DFT results

formula; space group; case; method; remark; result
C12H11Br2CuN3; P21, no. 4; -; r2SCAN+rVV10; -; "hole mass (at 2° from the normal to the ab plane) 1.9 m_e; hole mass (along b) 4.5 m_e; hole mass (at 2° from a) 28 m_e"
Cu2InF6; P-1, no. 2; -; r2SCAN+U; -; "mean Bader basin volume (Cu) 11.6 Å³; mean Bader basin volume (In) 11.2 Å³; mean Bader basin volume (F) 13.6 Å³"
Au2InAl; P21/m, no. 11; (100) surface; r2SCAN meta-GGA; -; surface energy 0.66 J/m²
HfZr3Ti3Al; P3m1; -; r2SCAN meta-GGA; -; density of states within about 0.4 eV of the Fermi level 0.947 states/eV per atom
Y2Ni2Cu3; C2/m, no. 12; -; r2SCAN meta-GGA; -; elastic constant (C46) 2.4 GPa
EuLiTeF; P4/nmm, no. 129; -; SevenNet-l3i5 (machine-learned potential); -; "shear modulus (Hill average) 20.78 GPa; Young's modulus (Hill average) 52.94 GPa; elastic constant C11 79.26 GPa; elastic constant C12 23.46 GPa; elastic constant C13 23.63 GPa; elastic constant C33 55.46 GPa"
a-Ta0.57Ge0.43O2.285; -; -; r2SCAN with HSE06's shift; a learned potential made the glass; "computed Tauc gap 5.002 eV; refractive index at 633 nm 1.913"
NaBa3NbS6; R-3c, no. 167; -; r2SCAN+rVV10 shifted to the HSE06 gap; -; "refractive index at long wavelengths 2.61; electronic permittivity 6.80; refractive index at 589 nm 3.39; birefringence at long wavelengths 0.046; birefringence at 589 nm 0.131; onset of direct absorption at 1 per μm 1.84 eV"
TeS2 (tellurium disulfide); C2, no. 5; p-type conduction; HSE06 + SOC; -; "highest power factor over relaxation time (300 K) 15 ×10¹⁰ W/(m K² s); highest power factor over relaxation time (600 K) 36 ×10¹⁰ W/(m K² s); highest power factor over relaxation time (900 K) 59 ×10¹⁰ W/(m K² s)"
La3Mo4O16F; P-1; O on F's site; r2SCAN with HSE06 band edges; -; "zero phonon line (electron capture at charge 0) 3.18 eV; relaxation energy (electron capture at charge 0) 1.68 eV; mean phonon energy (electron capture at charge 0) 51 meV; lower bound on the Huang Rhys factor (electron capture at charge 0) 33.0; classical barrier to nonradiative capture (electron capture at charge 0) 0.33 eV; emission peak if radiative (electron capture at charge 0) 1.50 eV"
Mg2RhIr5B2; P4/mbm, no. 127; -; r2SCAN meta-GGA; -; mean spins with what they induce (Rh) 0.98 μB
Y6ZnSi2S14; P3, no. 143; -; HSE06 hybrid DFT; -; "computed least direct gap 3.18 eV; computed band gap with spin-orbit coupling 3.09 eV"
P63/mmc Co(0001) on P-3m1 BaMg2As2(10-11); -; -; r2SCAN+rVV10; this method failed a lab check: work of separation; work of separation 1.41 J/m²
TaRhIr2; P4/mmm, no. 123; -; r2SCAN meta-GGA; -; mean interband ε2 from 800 to 2500 nm 26
Nb4AuInC2; P-6m2, no. 187; -; r2SCAN meta-GGA; -; "wavelength (dip in reflectance) 560 nm; reflectance (dip in reflectance) 46 %"
HfNb2O7; Pa-3, no. 205; -; HISS; -; computed band gap 6.11 eV
Sc3Ru4Si; P4/mmm, no. 123; -; r2SCAN meta-GGA; -; "nearest neighbours (Ru–Si) 2.58 Å; nearest neighbours (Sc–Ru) 2.73 Å"
Y2Ga2Se; R-3m, no. 166; -; HSE06 hybrid DFT; -; density of states within about 0.4 eV of the Fermi level 0.187 states/eV per atom
BaMg4Pd2; P42/mnm, no. 136; -; r2SCAN meta-GGA; -; "elastic constant (C11) 71.5 GPa; elastic constant (C12) 36.3 GPa; elastic constant (C13) 41.4 GPa; elastic constant (C33) 80.9 GPa; elastic constant (C44) 30.4 GPa; elastic constant (C66) 26.7 GPa"
FePd5; P-62m; -; r2SCAN meta-GGA; -; "shear modulus 52.2 GPa; Young's modulus 143 GPa; Poisson ratio 0.37; density 11.1 g/cm³; hydrostatic bulk modulus 185 GPa; universal anisotropy index 0.26"
Ti3RuAg4; P4/mmm; -; DFT (PBEsol); -; computed band gap 0.00 eV
Ti8MoWIr6; I4/mmm, no. 139; -; DFT (PBEsol); -; energy of formation -0.69 eV per atom
LaPt4Ga; P-6m2; -; r2SCAN meta-GGA; -; "elastic constant (C11) 245 GPa; elastic constant (C12) 125 GPa; elastic constant (C13) 126 GPa; elastic constant (C33) 330 GPa; elastic constant (C44) 17.8 GPa"
Pnma ZrPtGe(100) on Pnma CaZrO3(001); -; -; r2SCAN+rVV10; -; "shortest distance across 2.13 Å; interface dipole 1.32 eV"